Computed values

- hexagonal Al3Pd2NiZr3 [#189]: r2SCAN meta-GGA magnetic moment 0.00 μB/formula unit